First-principles data

Compound, Symmetry, Method, Result
La2I, P-3m1, r2SCAN meta-GGA, cell volume V (3 atoms) 114.0 Å³; volume per atom 38.00 Å³
BiC2O3, C2/m, r²SCAN+rVV10, cell volume V (Z = 4) 325.0 Å³; volume per atom 13.54 Å³
Rb2SiSeS2, C2/m, r²SCAN+rVV10, cell volume V (24 atoms) 723.1 Å³
Ra2P2S6, P2_1/c, r2SCAN meta-GGA, cell volume V (Z = 2) 547.0 Å³
TaHfMo4, P-3m1, PET-OMat-S (machine-learned potential), cell volume V 101.5 Å³; number of atoms in the cell 6; volume per atom 16.91 Å³
HgAs2, Pna2_1, r2SCAN meta-GGA, cell volume V (12 atoms) 330.6 Å³
LaYO2Te, I4mm, r²SCAN+rVV10, cell volume V 205.2 Å³; number of atoms in the cell 10; volume per atom 20.52 Å³
InGaAl2Sb2As2, Cm, mBEEF, cell volume V 438.0 Å³; number of formula units Z 2
hafnium germanate (HfGeO4), P-4m2, r2SCAN meta-GGA, cell volume V (Z = 1) 63.30 Å³
luzonite-type In0.25Ga0.75As, -, r²SCAN+rVV10, cell volume V (8 atoms) 191.0 Å³; volume per atom 23.87 Å³
LaZnSi, P-6m2, DFT (PBEsol), cell volume V 65.31 Å³; number of atoms in the cell 3; volume per atom 21.77 Å³
Ca3MnO4F, Cc, PBE+U, cell volume V (Z = 4) 470.9 Å³